{"compound": "Nb2C", "space_group": "P-3m1", "system": "+2.4% biaxial strain in the (10-10) plane", "method": "HSE", "lowest ω_opt(Γ) (< 0 if imaginary) [1/cm]": 148.7}